Mg2Mn2S3Te (Pm) by r2SCAN → ΔHf -1.17 eV atom⁻¹
TcFe6Ge (Cmmm) by r2SCAN → ΔHf 0.06 eV atom⁻¹
La4Ag3Au intermetallic (P4/mmm) by r2SCAN → ΔHf -0.41 eV atom⁻¹
Hf2InTe4 (P2/m) by SG4 (remark: doubtful: it includes the strain energy of another functional's geometry) → ΔHf -0.63 eV atom⁻¹
calcium hydride CaH2 (Fm-3m) by LAK → ΔHf -0.66 eV atom⁻¹ [experimental value: CaH2 (orthorhombic, Pnma): formation enthalpy -181.5 kJ/mol, or -0.627 eV/atom]
ZnRuPt3 intermetallic (P2/m), superlattice period 1 + 1 by PBEsol → ΔHf -0.03 eV atom⁻¹
GeSb4S4 (P-3m1) by r²SCAN+rVV10 → ΔHf -0.15 eV atom⁻¹
Cu2SnSTeSe (P2_1) by r²SCAN+SOC (remark: doubtful: it includes the strain energy of another functional's geometry) → ΔHf -0.28 eV atom⁻¹
Pt7Cu intermetallic (Fm-3m) by r2SCAN → ΔHf -0.08 eV atom⁻¹
strontium vanadium antimonide Sr5VSb4 (C2) by r2SCAN → ΔHf -1.08 eV atom⁻¹
Pb7Br2F12 (P-6) by r2SCAN → ΔHf -2.37 eV atom⁻¹
TiPt2S3Se3 (P3m1) by r²SCAN+D3(BJ) → ΔHf -0.78 eV atom⁻¹
cubic BaTiO3 (Pm-3m) by PET-OMATPES (a learned potential that was trained on r²SCAN), at its own relaxed structure and not DFT's → ΔHf -3.41 eV atom⁻¹ [experimental value: BaTiO3 (P4mm): formation enthalpy -1659.8 kJ/mol (298 K)]
YAg4Au (F-43m) by r2SCAN → ΔHf -0.23 eV atom⁻¹
Ba2Au2GaSn intermetallic (P2_1/c), superlattice period 2 + 2 by r²SCAN+SOC (remark: doubtful: it includes the strain energy of another functional's geometry) → ΔHf -0.69 eV atom⁻¹
Fe2AuCo2NiGa2 (P-4m2) by SevenNet-l3i5 (machine-learned potential) → ΔHf -0.17 eV atom⁻¹